monoclinic HfO2, Ca(Hf)-C(O) complex by hybrid DFT (HSE06) (remark: the host may rearrange around C_O–Ca_Hf(+4)) => total magnetisation (charge state +4) 0 Bohr magnetons